Computed values

B4N2PAs [Cm] was studied in PBEsol, where its unit-cell volume equals 161.8 Å³ and its number of atoms in the cell equals 16. Within r²SCAN, TiFeSb [Pnma] is found to have a unit cell volume (12 atoms) of 205.0 Å³. ScFe2Pd9 [P4/mmm] was studied in r²SCAN, where its conventional cell volume (12 atoms) equals 177.8 Å³. Within r²SCAN, Zr3Cu [Pm-3m] is found to have a unit cell volume (4 atoms) of 79.62 Å³. Within r²SCAN, Ti4Pt4Pb3Si [Pmm2] is found to have a unit cell volume of 237.0 Å³ and a number of formula units Z of 1. Within PBE, In2GeCl3I3 [R3m] (remark: doubtful) is found to have a cell volume (hexagonal axes) of 987.4 Å³ and a number of atoms in the cell of 27. Within r²SCAN, ZrBe5 [P6/mmm] is found to have a cell volume of 62.40 Å³, a number of atoms in the cell of 6 and a volume per atom of 10.40 Å³. Within HSE06, InGa3Ge4O14 [R-3m] is found to have a unit cell volume (hexagonal axes) of 642.0 Å³, a number of formula units Z of 3 and a volume per atom of 9.728 Å³. Within PBEsol, cuprous sulfide (Cu2S) [Cmcm] is found to have a conventional cell volume (Z = 4) of 186.7 Å³. InGaTe2 [Pm] was studied in PBE+D3(BJ), where its volume of the conventional unit cell equals 257.4 Å³ and its number of formula units Z equals 2. Within PBEsol+D3(BJ), MgCuP [F-43m] is found to have a cell volume of 184.6 Å³ and a number of atoms in the cell of 12. Within PBEsol, V2MnSn3Si3 [C2] is found to have a unit cell volume (Z = 2) of 279.5 Å³. Within PBEsol, CsKRb2Mg4As4 [I4mm] is found to have a cell volume (24 atoms) of 679.0 Å³. Within SevenNet-l3i5 (machine-learned potential), Pd3Se2 [R32] is found to have a cell volume (hexagonal axes) of 295.9 Å³, a number of formula units Z of 3 and a volume per atom of 19.73 Å³. MgCoSb [F-43m] was studied in LDA, where its unit cell volume (12 atoms) equals 208.1 Å³. Within PET-MAD-S 1.6 (machine-learned potential), TiPtSi [Pnma] is found to have a volume of the unit cell (12 atoms) of 177.6 Å³. beta-silver aluminum oxide was studied in r²SCAN, where its volume of the conventional unit cell equals 203.7 Å³ and its number of formula units Z equals 4. Within r2SCAN+U, ilmenite NiTiO3 [R-3] is found to have a volume of the conventional unit cell (hexagonal axes) of 309.3 Å³, a number of atoms in the cell of 30 and a volume per atom of 10.31 Å³. LiBaScSb2 [I-4m2] was studied in PBEsol, where its unit-cell volume equals 286.9 Å³, its number of atoms in the cell equals 10 and its volume per atom equals 28.69 Å³. Ge2Si5 [C2/m] was studied in PBEsol, where its conventional cell volume (28 atoms) equals 580.8 Å³ and its volume per atom equals 20.74 Å³. Ga2BP3 [Cmc21] was studied in PET-OMAD-S (machine-learned potential), where its unit-cell volume (Z = 4) equals 401.1 Å³. Within r2SCAN+U+rVV10, K2MnI2Br4 [C2/m] is found to have a volume of the conventional unit cell (18 atoms) of 580.1 Å³ and a volume per atom of 32.23 Å³. Within SG4, CsRbLi4As2 [Pmm2] is found to have a conventional cell volume of 203.3 Å³, a number of formula units Z of 1 and a volume per atom of 25.41 Å³. Sn2GeO6 [P21/c] was studied in r2SCAN+rVV10, where its unit cell volume equals 589.7 Å³ and its number of atoms in the cell equals 54. Within r²SCAN, Ti2Pd2Au3 [C2/m] is found to have a cell volume V (14 atoms) of 223.9 Å³. KLiMgS2 [I-4m2] was studied in LDA, where its cell volume equals 205.9 Å³ and its number of atoms in the cell equals 10. Cu4ZnAl [C2/m] was studied in PET-OMAD-S (machine-learned potential), where its unit cell volume equals 145.4 Å³ and its number of formula units Z equals 2. InB5P3Sb3 [P3m1] was studied in MS1, where its cell volume V (Z = 1) equals 205.3 Å³. InGaSe2 [Pmn21] was studied in PET-OMAD-S (machine-learned potential), where its conventional cell volume equals 192.4 Å³, its number of formula units Z equals 2 and its volume per atom equals 24.05 Å³. CsAgO [Cmcm] was studied in SevenNet-0 (machine-learned potential) (remark: doubtful: it relaxed to a cell whose proportions differ from the given one's by over 8%), where its unit cell volume (Z = 4) equals 375.8 Å³. Within r²SCAN, Ra2Pt2H [P-6m2] is found to have a unit cell volume of 144.1 Å³, a number of formula units Z of 1 and a volume per atom of 28.83 Å³. Within HSE06, potassium dichloroiodate(I) (KICl2) [C2/c] is found to have a unit cell volume of 639.6 Å³ and a number of formula units Z of 4.